Simulation summary

When SrY2O2 (I4/mmm, no. 139) is calculated with r2SCAN+rVV10, the unit cell volume is 275.8 Å³, the number of atoms in the cell is 10 and the volume per atom is 27.58 Å³.
When CoFeS4 (P21/c, no. 14) is calculated with r²SCAN, the unit cell volume (12 atoms) is 163.4 Å³.
When BaTiV2O8 (C2/m) is calculated with GGA-PBEsol, the unit cell volume (Z = 2) is 365.2 Å³.
When bytízite (Cu3SbSe3) is calculated with HSEsol, the unit cell volume is 566.4 Å³ and the number of formula units Z is 4.
We ran PET-MAD-S 1.6 (machine-learned potential) on CuPt-ordered In2SbAs (R3m, no. 160) and found that its unit cell volume (hexagonal axes) is 379.3 Å³, its number of formula units Z is 3 and its volume per atom is 31.60 Å³.
We ran GGA-PBE on HfMo4Ge3 (Ima2) and found that its unit cell volume (32 atoms) is 509.8 Å³.
We ran r2SCAN+U on Na4CuO3 (Cm) and found that its unit cell volume is 211.0 Å³ and its number of atoms in the cell is 16.
We ran r²SCAN on PdCu3Sb2 (P-4m2) and found that its unit cell volume (Z = 1) is 100.3 Å³.